Calculated properties

r2SCAN+rVV10 run on C20H22Cl2N2O6PdS2 (space group P-1) finished: Pd–Cl nearest-neighbor distance = 2.32 angstrom
r2SCAN+SOC run on YBi2O4F (space group P4/mmm), holes finished: maximum power factor per unit relaxation time (PF/τ) at 300 K = 28 ×10¹⁰ W/(m K² s), maximum power factor per unit relaxation time (PF/τ) at 600 K = 58 ×10¹⁰ W/(m K² s), maximum power factor per unit relaxation time (PF/τ) at 900 K = 79 ×10¹⁰ W/(m K² s)
r2SCANh run on F8Li2OSTa2 (space group P4/n) finished: theoretical minimum direct band gap = 4.52 eV, theoretical fundamental gap including spin–orbit effects = 4.34 eV, ρ_calc = 4.48 g/cc, formation energy with respect to competing phases = 40 meV per atom
HSE06 hybrid DFT run on Cl2FTb (space group C2/c), p-type conduction finished: S (600 K, doping 1e+18 cm⁻³) = 768 uV/K, S (600 K, doping 1e+19 cm⁻³) = 569 uV/K, S (600 K, doping 1e+20 cm⁻³) = 372 uV/K, S (600 K, doping 1e+21 cm⁻³) = 182 uV/K
r2SCAN meta-GGA run on CrN2Ti (space group R-3m) finished: volume-normalized absorption cross section of a small nanosphere in water (400–700 nm) = 15 μm²/μm³, volume-normalized absorption cross section of a small nanosphere in water (700–1350 nm) = 11 μm²/μm³
r2SCAN meta-GGA run on Au7Pd5 (space group Immm) finished: atomic volume = 16.4 Å³/atom
r2SCAN+SOC run on O12Rh2Se4Sr (space group P2/m), p-type conduction finished: S (300 K, doping 1e+18 cm⁻³) = 693 uV/K, S (300 K, doping 1e+19 cm⁻³) = 495 uV/K, S (300 K, doping 1e+20 cm⁻³) = 299 uV/K, S (300 K, doping 1e+21 cm⁻³) = 109 uV/K
r2SCAN meta-GGA run on AlCa2Pd3 (space group R-3m), (0001) surface plane, top layer a half layer of Al, then Ca finished: specific surface energy = 1.19 J/m²
HSE06+SOC run on 3R-GaSe, electrons in the conduction band finished: S (600 K, doping 1e+18 cm⁻³) = -624 uV/K, S (600 K, doping 1e+19 cm⁻³) = -428 uV/K, S (600 K, doping 1e+20 cm⁻³) = -243 uV/K, S (600 K, doping 1e+21 cm⁻³) = -84 uV/K
r2SCAN+rVV10 with HSE06 band edges run on rhombohedral AgScO2(01-12)/hexagonal BeO(11-20) heterostructure finished: VBM of AgScO2 relative to BeO = 1.56 eV, CBM of AgScO2 relative to BeO = -4.51 eV
r2SCAN+rVV10 run on CsCmSiS4 (space group Pnma) finished: theoretical bandgap = 2.99 eV
r2SCAN meta-GGA run on GaRh3 (space group Imm2) finished: formation enthalpy = -0.30 eV/atom
HSE06 hybrid DFT run on NiAs-type PtSn (space group P6_3/mmc), tungsten on the platinum site (W_Pt), 1 out of 16 finished: DOS near E_F (about ±0.4 eV) = 0.343 states/eV per atom
r2SCAN meta-GGA run on Ca5Au2Cd (space group I4/mcm) finished: shortest Au–Au bond length = 2.97 angstrom, Ca–Au nearest-neighbor distance = 3.08 angstrom, Ca–Cd nearest-neighbor distance = 3.40 angstrom
r2SCAN meta-GGA run on Co8Hf2NbSc (space group R3m) finished: formation enthalpy = -0.20 eV/atom
HSE06 hybrid DFT run on alpha-Li2O finished: ε(0) = 7.2 [experiment: static permittivity 8.1 (single crystal, 298 K)]
r2SCANh run on ordered Mg0.5Zn0.5In2GeN4 (space group P1) finished: ε_inf = 5.82, frequency of the softest optical mode at the Brillouin-zone center = 103 cm^-1, max. Gamma-point phonon frequency (incl. LO/TO splitting) = 757 cm^-1
r2SCAN meta-GGA run on AlPt4Sc5 (space group P4/mmm) finished: bare intraband plasma frequency ħω_p = 5.61 eV, minimum unscreened plasma energy over polarizations = 4.40 eV, first (lowest) plasmon energy = 12.41 eV, quasi-static Q_LSPR (−ε_1/ε_2) at 633 nm = 0.57, solar absorptance at zero transmittance = 39 %, light transmittance τ_v of a 10 nm layer = 45 %
AK13 run on orthorhombic-I HfO2 (space group Pbca), +1.5% shear strain between [001] and [010] finished: theoretical minimum direct energy gap = 5.285 eV [experiment: unstrained HfO2 (phase not stated): smallest direct gap 5.9 eV]
r2SCAN meta-GGA run on Ti6IrPt5 (space group C2/m) finished: magnetic moment = 0.00 μB per atom
DFT (PBEsol) run on Ta3W (space group R-3m), (0001) surface, 5.6 Å film finished: vacuum work function = 3.87 eV
r2SCAN meta-GGA run on H8K2Mg3 (space group C2/m) finished: atomic volume = 14.5 Å³/atom
r2SCAN meta-GGA run on Ga5Sc5Zn2 (space group Immm) finished: formation enthalpy = -0.59 eV/atom
DFT (PBEsol) run on Fe2S6Y (space group P-31m) (remark: without LO-TO splitting) finished: highest Γ-point phonon frequency = 366 cm^-1